Simulation summary

Task: estimate the DFT-r2SCAN result for Al1 Ni1 Zn2 (No. 59).
Answer: nearest neighbours (Ni–Al) 2.51 Å and nearest neighbours (Zn–Zn) 2.57 Å

Q: What does DD-RSH-CAM give for a missing O atom (V_O) in Ga5 O12 Sc3 (No. 230) (remark: further charges may be stable)?
A: The transition level above valence band (+2/0) is 3.97 eV and the transition level below conduction band (+2/0) is 2.78 eV.

Q: What does DFT-r2SCAN give for ScRh3In2 (P-3m1)?
A: The shear modulus is 65.8 GPa, the Young's modulus is 175 GPa, the Poisson ratio is 0.33, the density is 9.86 g/cm³, the hydrostatic bulk modulus is 167 GPa and the universal anisotropy index is 0.59.

Task: estimate the DFT-r2SCAN result for Si5 Sn1 (No. 12).
Answer: energy of formation 0.1 eV/atom